First-principles data

Hf-Fe-Ag compound Hf2FeAg [P4/mmm]
functional: r²SCAN
unscreened Drude ħω_p: 4.24 eV
minimum unscreened plasma energy over polarizations: 3.09 eV
energy of the lowest plasmon mode: 13.45 eV
solar energy absorption of an opaque layer: 44 %
T_lum (film thickness 10 nm): 30 %
hyperbolic window width: 0.00 eV

TiTa(PO4)3 [R3c]
functional: r²SCAN
ω_max: 1279 cm-1
arithmetic mean of the phonon frequencies: 507 cm-1
Debye temperature θD from the average phonon frequency: 973 K
max. phononic bandgap width: 281 cm-1
ZPVE: 94.3 meV/atom
heat capacity per unit mass at constant volume and 298 K: 0.527 kJ/(kg K)

LaIr [P63/mmc], (10-10) surface, 3.8 Å film
functional: HSE
remark: doubtful: it includes the strain energy of another functional's geometry
surface formation energy: 1.13 J m⁻²

Ag2GeTeS2 [Cmc2_1]
functional: r2SCAN+rVV10
ΔEf: -0.19 eV atom⁻¹

CrGe2 [P6222]
functional: HSE
CBM effective mass: 1.21 m_0

yttrium nickel iridium germanide Y2NiIr3Ge4 [P-4m2]
functional: r²SCAN
mean atomic volume: 17.4 A^3/atom

CaCuSF [P4/nmm]
functional: r²SCAN
unsigned quadrupole coupling constant (QCC) of Cu: 1.11 MHz
highest nuclear quadrupole resonance frequency of copper: 0.555 MHz
electric field gradient Vzz at S: 0.59 ×10²¹ V/m²
S quadrupolar asymmetry parameter ηQ: 0.00
unsigned quadrupole coupling constant (QCC) of S: 0.996 MHz
highest nuclear quadrupole resonance frequency of sulfur: 0.498 MHz

Sc-Ni-Pd compound ScNiPd [C2/m]
functional: r²SCAN
abs. cross section per particle volume (small sphere in water, 400–700 nm): 14 μm²/μm³
abs. cross section per particle volume (small sphere in water, 700–1350 nm): 4.9 μm²/μm³

barium chromium nitride Ba3CrN3 [P6_3/m], (0001) face, outermost layer Ba3CrN3, subsurface Ba3CrN3
functional: r²SCAN
outward relaxation of surface Ba atoms relative to the slab center: 0.01 angstrom
outward relaxation of surface Cr atoms relative to the slab center: -0.18 angstrom
outward relaxation of surface N atoms relative to the slab center: -0.15 angstrom

quadruple perovskite LaMn3Cr4O12
functional: r2SCAN+U and HSE06
ε∞: 5.49
lattice contribution to the static dielectric constant: 9.23
refractive index (RI): 2.34
Δn: 0.000
below-bandgap Fresnel reflectance: 0.161
electronic polarizability αe: 29.1 Å³ per formula unit

calcium yttrium magnesium telluride Ca3Y3MgTe8 [R-3m]
functional: r2SCAN+rVV10
ε″ (interband, 3 eV): 6.7
ε″ (interband, 5 eV): 10

Sc-Ni-Au compound Sc8NiAu2 [C2/m]
functional: r²SCAN
mean atoms-in-molecules (AIM) charge on Sc: 1.26 e
mean atoms-in-molecules (AIM) charge on Ni: -3.47 e
mean atoms-in-molecules (AIM) charge on Au: -3.32 e

Tl2PaF7 [C2/c]
functional: r²SCAN
n(Pa 5f) per atom summed over filled states: 1.3
mean energy of the filled protactinium 5f states measured from the valence band edge: -2.91 eV
n(F 2p) per atom summed over filled states: 5.4
mean energy of the filled fluorine 2p states measured from the valence band edge: -2.67 eV

ZnTe [F-43m], +2.4% shear strain between [110] and [001]
functional: HISS
calculated bandgap: 2.56 eV
measured: unstrained ZnTe (zinc blende, F-43m): band gap 2.25 eV

Ca3Ge2As4 [P2_1/c], holes
functional: HSE
absolute Seebeck coefficient S(T = 600 K) at doping level N = 1e+18 cm⁻³: 511 μV K⁻¹
absolute Seebeck coefficient S(T = 600 K) at doping level N = 1e+19 cm⁻³: 315 μV K⁻¹
absolute Seebeck coefficient S(T = 600 K) at doping level N = 1e+20 cm⁻³: 142 μV K⁻¹
absolute Seebeck coefficient S(T = 600 K) at doping level N = 1e+21 cm⁻³: 71 μV K⁻¹

ordered MgSe0.5S0.5 [P-4m2]
functional: r²SCAN
square of the largest thickness-shear coupling factor k: 4.0 %
maximum e31,f of a clamped film: 0.27 C m⁻²
maximum harvesting FOM (e31,f)²/(ε_0ε_r): 1.2 GPa